First-principles data

ZrTe (space group P4/nmm) was studied in r²SCAN+rVV10, where its magnetic moment per formula unit equals 0.00 μB.
LuCuO3 (space group P6_122) was studied in r²SCAN+U, where its magnetic moment per formula unit equals 0.00 μB.
NiTiGe2O7 (space group P1) was studied in r²SCAN+U, where its magnetic moment per formula unit equals 0.00 μB.
Within HSE06, ScNb3O9 (space group P2_1/m) is found to have a magnetic moment per formula unit of 0.00 μB.
Within r²SCAN+rVV10, HgCd3Te4 (space group P-43m) is found to have a magnetic moment per formula unit of 0.00 μB.
Within r²SCAN+U, Ra2CuPoO6 (space group I4/mmm) is found to have a magnetic moment per formula unit of 0.00 μB.
Ba3Mn2S6 (space group I4/mmm) was studied in PBEsol (remark: other calculations of this phase find no net moment), where its magnetic moment per formula unit equals 8.06 μB.
Within r2SCAN, γ-sodium tetrafluoroberyllate is found to have a magnetic moment per formula unit of 0.00 μB.
Within r²SCAN+rVV10, CuIn2Se3I (space group P1) is found to have a magnetic moment per formula unit of 0.00 μB.
ZrVSe4 (space group Pc) was studied in LDA (remark: another spin order may be lower), where its magnetic moment per formula unit equals 1.03 μB.
Within r2SCAN, WSi2O7 (space group P4_22_12) is found to have a magnetic moment per formula unit of 0.00 μB.
beta-chromium phosphate (space group Cmcm) was studied in LDA (remark: not the ground state), where its magnetic moment per formula unit equals 3.0 μB.
Within r2SCAN, Tl4NpO5 (space group I4/m) is found to have a magnetic moment per formula unit of 0.00 μB.
Hf4CrCN4 (space group I4mm) was studied in MS0 (remark: another spin order may be lower), where its magnetic moment per formula unit equals 2.68 μB.
Mn2IrAl (space group Pnma) was studied in r2SCAN, where its magnetic moment per formula unit equals 0.23 μB.
Within r2SCAN, Hf3ZrCrFeAl6 (space group R3m) (remark: the magnetic order is undecided) is found to have a magnetic moment per formula unit of 4.00 μB.
Within optB86b-vdW, NbSeBr (space group P6_3mc) is found to have a magnetic moment per formula unit of 0.00 μB.
Sc3ZnGa3 (space group C2/m) was studied in r2SCAN, where its magnetic moment per formula unit equals 0.60 μB.
Within r²SCAN+rVV10, Ti2AuZnSb3 (space group P21/m) is found to have a magnetic moment per formula unit of 0.00 μB.
Within r²SCAN+rVV10, HfNi4As2 (space group P4_2/mnm) is found to have a magnetic moment per formula unit of 0.00 μB.
VSi2O6 (space group C2/c) was studied in HSE06 (remark: the magnetic order is undecided), where its magnetic moment per formula unit equals 0.00 μB.
Fe3Ge (space group Pm-3n) was studied in PBE, where its magnetic moment per formula unit equals 7.13 μB.
Ag16PdTa14WO48 (space group R-3) was studied in r²SCANh, where its magnetic moment per formula unit equals 0.00 μB.
Within PBE, antiperovskite Co3InN is found to have a magnetic moment per formula unit of 2.85 μB.